Calculated properties

* V8Ni in I4/mmm: r²SCAN density of states within about 0.2 eV of the Fermi level 0.975 states/eV per atom
* rock-salt scandium bismuthide in Fm-3m: GGA-PBEsol formation energy -0.7 eV per atom
* (10-10)-oriented hexagonal NdAuIn surface in P-62m, top layer Nd, then Au: r²SCAN work function 3.2 eV
* NaTaTeO6 in P-31c: r²SCAN energy above hull 34 meV/atom, cohesive energy 5.17 eV/atom, density 5.84 g/cm³, formation energy with spin-orbit coupling -2.015 eV/atom
* monoclinic Ba6La2Al4O15 in P2/c: r²SCAN mean Bader basin volume (Ba) 24.1 Å³, mean Bader basin volume (La) 17.9 Å³, mean Bader basin volume (Al) 3.6 Å³, mean Bader basin volume (O) 16.9 Å³
* rhombohedral Sc4Ru2RhGa in R-3m: r²SCAN (remark: metallic, and in good metals electrons carry most of the heat) bulk over shear modulus 2.77, longitudinal sound speed 5.41 km/s, transverse sound speed 2.67 km/s, mean sound speed 3.00 km/s, Debye temperature 348 K, minimum lattice thermal conductivity 0.91 W/(m K)
* NaCuF4 in Cmc21: r²SCAN electron mass (along a) 1.7 m_e, electron mass (along c) 4.3 m_e, electron mass (along b) 23 m_e
* rutile (titania), complex formed by a F-for-O substitution and an O-site vacancy: HSE (remark: sensitive to the host's soft mode) transition level above valence band (+1/0) 3.17 eV, transition level below conduction band (+1/0) 0.22 eV
* rhombohedral Ba3Rh2 in R-3: r²SCAN electrons per atom (filled shells, Ba 5p) 6.0, band centre from the Fermi level (filled shells, Ba 5p) -13.69 eV, electrons per atom (filled shells, Rh 4d) 9.0, band centre from the Fermi level (filled shells, Rh 4d) -1.47 eV
* In(TeO3)Cl in P21/c, holes: HSE06 with spin–orbit coupling Seebeck coefficient at 600 K (doping 1e+18 per cm³) 764 μV/K, Seebeck coefficient at 600 K (doping 1e+19 per cm³) 565 μV/K, Seebeck coefficient at 600 K (doping 1e+20 per cm³) 368 μV/K, Seebeck coefficient at 600 K (doping 1e+21 per cm³) 177 μV/K
* (110)-oriented tetragonal Mg2ZnN2 surface in I4/mmm, 6.6 Å film: HSE surface ionization energy 4.9 eV
* single-layer arsenene on a TaS2 electrode: r2SCAN+rVV10 with HSE06 band edges (remark: this method failed a lab check: a barrier's change between two contacts, against spectra) electron barrier 1.94 eV, hole barrier 0.169 eV